DFT results

Task: estimate the r²SCAN result for SrLa₆In₅ [Immm, no. 71].
Answer: Sr 4d partial density of states at the Fermi level per eV per Sr atom 0.46, La 5d partial density of states at the Fermi level per eV per La atom 0.98, La 4f partial density of states at the Fermi level per eV per La atom 0.11, In 5s partial density of states at the Fermi level per eV per In atom 0.037 and In 5p partial density of states at the Fermi level per eV per In atom 0.50